Simulation summary

Task: estimate the GGA-PBEsol result for L10 FeNi [P4/mmm].
Answer: cell volume V (Z = 1) 21.51 Å³

Q: What does GGA-PBEsol give for Ag [Im-3m]?
A: The volume of the conventional unit cell (2 atoms) is 33.47 Å³.

Task: estimate the HSEsol result for Mg6Ir2Cu intermetallic [P-3m1].
Answer: unit cell volume 145.7 Å³ and number of atoms in the cell 9

Task: estimate the r²SCAN+U result for RbCoOs2O8 [C2/m].
Answer: volume of the unit cell 397.2 Å³ and number of atoms in the cell 24